N migration by the vacancy mechanism in Al2O3 (θ-phase, on O's site, paired with a vacancy of O, charge +1) was studied in RPA+ on r2SCAN's orbitals (remark: this method missed its lab check), where its migration barrier (along [0 1 0]) equals 2.96 eV. Within RPA+ on r2SCAN's orbitals, diffusion of As-site S via As vacancies in gallium monoarsenide (GaAs) (q = -2) (remark: this method missed its lab check) is found to have a migration barrier (in all three dimensions) of 3.03 eV. Mg migration by the vacancy mechanism in GaP (F-43m) (zinc-blende, on Ga's site, paired with a vacancy of Ga, charge -4) was studied in hybrid DFT (HSE06) (remark: The guest and the vacancy have formal charges of one sign, so they may repel, and be kept together only by the definition; In r2SCAN a form with the empty site further from the guest, or the host further rearranged, lies up to 0.3 eV below the lowest compact form; The r2SCAN search in 216 sites also met a path whose top is at only about 1.8 eV), where its migration barrier (in all three dimensions) equals 2.14 eV and its top of the highest hop in which the guest moves equals 0.98 eV. Interstitial vanadium diffusion in gallium(III) antimonide (GaSb) (q = +2, unpaired electrons: 3) was studied in DFT (r2SCAN), where its migration barrier (in all three dimensions) equals 1.20 eV. Within hybrid DFT (HSE06), Pd_i migration in β-trisilicon tetranitride (P63/m) (q = 0) is found to have a migration barrier (along [0 0 1]) of 0.24 eV. Within DFT (r2SCAN), diffusion of Mg-site Li via Mg vacancies in magnesium monoxide (MgO) (q = -3) (remark: The guest and the vacancy have formal charges of one sign, so they may repel, and be kept together only by the definition) is found to have a migration barrier (in all three dimensions) of 1.45 eV and a top of the highest hop in which the guest moves of 0.94 eV. Within hybrid DFT (HSE06), Au_i migration in hexagonal lanthanum sesquioxide (P-3m1) (q = +1) is found to have a migration barrier (within the (0 0 1) plane) of 0.53 eV. Within DFT (r2SCAN), Ag_i migration in 4H-carborundum (q = +1) (remark: this method missed its lab check) is found to have a migration barrier (within the (0 0 1) plane) of 0.45 eV.